Simulation summary

BaSrHfS4 [No. 107] by r2SCAN+rVV10 => distance to the convex hull 72 meV per atom, cohesive energy Ec 5.49 eV per atom, density 4.78 g/cm³, formation enthalpy with spin-orbit coupling -2.184 eV per atom